DFT results

Within r2SCAN+rVV10, monoclinic C10H9BrO3 [P2_1] is found to have a mean Bader charge (C) of 0.29 e, a mean Bader charge (H) of 0.08 e, a mean Bader charge (O) of -1.16 e and a mean Bader charge (Br) of -0.06 e.
Within r2SCAN with HSE06 band edges, an O_i center in monoclinic GeO6S2 [P2_1/c] (in the growth that favours it most) (remark: further charges may be stable) is found to have a formation energy with Fermi level at valence band top (charge 0) of 0.11 eV, a formation energy with Fermi level at valence band top (charge -1) of 6.17 eV and a formation energy with Fermi level at valence band top (charge -2) of 10.52 eV.